Computed values

crystal	symmetry	theory	unit-cell volume [Å³]	number of formula units Z
Cu3RuO5	P2/m	DFT-r2SCAN	196.2	2